{"compound": "LaY2SnC", "space_group": "P4/mmm", "method": "r2SCAN meta-GGA", "tin electric field gradient (Vzz) [×10²¹ V/m²]": 7.13, "ηQ(Sn)": 0.00, "carbon electric field gradient (Vzz) [×10²¹ V/m²]": -0.42, "ηQ(C)": 0.00}
{"compound": "C8H18N3S3V", "space_group": "P21", "method": "r2SCAN+rVV10", "vanadium electric field gradient (Vzz) [×10²¹ V/m²]": -10.6, "ηQ(V)": 0.69, "magnitude of the V quadrupole coupling constant [MHz]": 13.3, "highest nuclear quadrupole resonance frequency of vanadium [MHz]": 2.71}
{"compound": "CaY2Si6", "space_group": "P6/mmm", "method": "r2SCAN meta-GGA", "calcium electric field gradient (Vzz) [×10²¹ V/m²]": -0.31, "ηQ(Ca)": 0.00, "magnitude of the Ca quadrupole coupling constant [MHz]": 0.304, "highest nuclear quadrupole resonance frequency of calcium [MHz]": 0.065, "yttrium electric field gradient (Vzz) [×10²¹ V/m²]": -1.92, "ηQ(Y)": 0.00}
{"compound": "Rh5Y2P2", "space_group": "P4/mmm, No. 123", "method": "r2SCAN meta-GGA", "phosphorus electric field gradient (Vzz) [×10²¹ V/m²]": 5.40, "ηQ(P)": 0.00}
{"compound": "Ba2La2MgTi3O12", "space_group": "R-3m", "method": "r2SCAN meta-GGA", "barium electric field gradient (Vzz) [×10²¹ V/m²]": 4.25, "ηQ(Ba)": 0.00, "magnitude of the Ba quadrupole coupling constant [MHz]": 24.3, "highest nuclear quadrupole resonance frequency of barium [MHz]": 12.1, "lanthanum electric field gradient (Vzz) [×10²¹ V/m²]": -6.95, "ηQ(La)": 0.00}
{"compound": "La2RhAuCd4", "space_group": "Amm2", "method": "r2SCAN meta-GGA", "rhodium electric field gradient (Vzz) [×10²¹ V/m²]": 16.5, "ηQ(Rh)": 0.46}
{"compound": "Y2Zr4In3N3", "space_group": "C2/c", "method": "r2SCAN meta-GGA", "yttrium electric field gradient (Vzz) [×10²¹ V/m²]": 4.19, "ηQ(Y)": 0.20}
{"compound": "Rb3Pb2Br3Cl4", "space_group": "Imm2", "method": "r2SCAN+rVV10", "lead electric field gradient (Vzz) [×10²¹ V/m²]": -5.08, "ηQ(Pb)": 0.69}
{"compound": "InCo2Dy", "space_group": "Pmma, No. 51", "method": "r2SCAN meta-GGA", "indium electric field gradient (Vzz) [×10²¹ V/m²]": 4.92, "ηQ(In)": 0.21, "magnitude of the In quadrupole coupling constant [MHz]": 91.9, "highest nuclear quadrupole resonance frequency of indium [MHz]": 15.3}
{"compound": "Fe2LiKP2", "space_group": "P4mm, No. 99", "method": "r2SCAN meta-GGA", "potassium electric field gradient (Vzz) [×10²¹ V/m²]": -2.10, "ηQ(K)": 0.04, "magnitude of the K quadrupole coupling constant [MHz]": 3.06, "highest nuclear quadrupole resonance frequency of potassium [MHz]": 1.53, "lithium electric field gradient (Vzz) [×10²¹ V/m²]": 0.15, "ηQ(Li)": 0.04}
{"compound": "AcAgSe2O8", "space_group": "P-1, No. 2", "method": "r2SCAN meta-GGA", "silver electric field gradient (Vzz) [×10²¹ V/m²]": 4.20, "ηQ(Ag)": 0.91, "actinium electric field gradient (Vzz) [×10²¹ V/m²]": -7.25, "ηQ(Ac)": 0.64}
{"compound": "C10H4O2S2", "space_group": "P2_1/c, No. 14", "method": "r2SCAN+rVV10", "oxygen electric field gradient (Vzz) [×10²¹ V/m²]": -17.2, "ηQ(O)": 0.15, "magnitude of the O quadrupole coupling constant [MHz]": 10.7, "highest nuclear quadrupole resonance frequency of oxygen [MHz]": 3.18, "sulfur electric field gradient (Vzz) [×10²¹ V/m²]": 15.0, "ηQ(S)": 0.23}